{"formula": "K3LiO8Pb3", "sg": "R-3m, No. 166", "xc": "r2SCAN", "computed band gap [eV]": 1.58}
{"formula": "Ag4Pd4Pt", "sg": "I4/mmm, No. 139", "xc": "AM05", "computed band gap [eV]": 0.00}
{"formula": "Fe8GaP4", "sg": "I4/m, No. 87", "xc": "r2SCAN", "computed band gap [eV]": 0.00}
{"formula": "Pt2RhSb", "sg": "Cmmm, No. 65", "xc": "r2SCAN", "computed band gap [eV]": 0.00}
{"formula": "Yb4Zr3O12", "sg": "P1", "xc": "r2SCAN", "computed band gap [eV]": 0.91}
{"formula": "ordered Mg0.5Cd0.5I2", "sg": "P2/m, No. 10", "xc": "HSE06+D3", "computed band gap [eV]": 3.04}
{"formula": "inverse Heusler AlCoMn2", "case": "+1.8% shear, axes [110] and [001]", "xc": "LDA", "remark": "doubtful", "computed band gap [eV]": 0.00}
{"formula": "CuGeNO", "sg": "Pmc2_1, No. 26", "xc": "HSE06", "computed band gap [eV]": 2.31}